RhIr2Al8 (Immm, no. 71); r2SCAN meta-GGA; CIELAB lightness: 72; color coordinate a*: 5; colour coordinate b*: 1; C* (CIELAB color): 5
PtSbAs (P21/c, no. 14); r2SCAN meta-GGA; CIELAB lightness: 78; color coordinate a*: 0.00; colour coordinate b*: -2; C* (CIELAB color): 2
Ta4CoAl (P4/mcc, no. 124); r2SCAN meta-GGA; CIELAB lightness: 78; color coordinate a*: 4; colour coordinate b*: 1; C* (CIELAB color): 4
NbRhIrZn (F-43m); r2SCAN meta-GGA; CIELAB lightness: 76; color coordinate a*: 6; colour coordinate b*: -4; C* (CIELAB color): 7